At the r2SCAN meta-GGA level, SrNb2O6 (C2/m, #12) (temperature: 600 K) shows a 3rd-order/2nd-order force ratio in percent for thermal displacements with classical statistics of 21, a percent of heat-carrying phonon scattering due to four-phonon processes of 12 and a coherence contribution to lattice thermal conductivity in percent of 14.
At the r²SCAN+rVV10 level, 2H-WTe2 (P63/mmc, #194) (temperature: 300 K) shows a 3rd-order/2nd-order force ratio in percent for thermal displacements with classical statistics of 13, a percent of heat-carrying phonon scattering due to four-phonon processes of 4 and a coherence contribution to lattice thermal conductivity in percent of 0.00.
At the r2SCAN meta-GGA level, maleevite (BaSi2B2O8) (temperature: 300 K) shows a 3rd-order/2nd-order force ratio in percent for thermal displacements with classical statistics of 12, a percent of heat-carrying phonon scattering due to four-phonon processes of 6 and a coherence contribution to lattice thermal conductivity in percent of 11.
At the r2SCAN meta-GGA level, Cu3GeO2(PO4)2 (P21/m, #11) (temperature: 300 K) shows a 3rd-order/2nd-order force ratio in percent for thermal displacements with classical statistics of 15.
At the r2SCAN meta-GGA level, Ca5TaN5 (Pbcm, #57) (temperature: 300 K) shows a 3rd-order/2nd-order force ratio in percent for thermal displacements with classical statistics of 14, a percent of heat-carrying phonon scattering due to four-phonon processes of 5 and a coherence contribution to lattice thermal conductivity in percent of 14.
According to r2SCAN meta-GGA, Y2O2(CN2) (P-3m1) (at 600 K) has a 3rd-order/2nd-order force ratio in percent for thermal displacements with classical statistics of 22, a percent of heat-carrying phonon scattering due to four-phonon processes of 24 and a coherence contribution to lattice thermal conductivity in percent of 10.
At the r2SCAN meta-GGA level, RuSi2 (Cmce) (at 300 K) shows a 3rd-order/2nd-order force ratio in percent for thermal displacements with classical statistics of 12, a percent of heat-carrying phonon scattering due to four-phonon processes of 2 and a coherence contribution to lattice thermal conductivity in percent of 2.
According to r²SCAN+U, CsMnGa2(PO4)3·2H2O (C2/c, #15) (temperature: 300 K) has a 3rd-order/2nd-order force ratio in percent for thermal displacements with classical statistics of 15.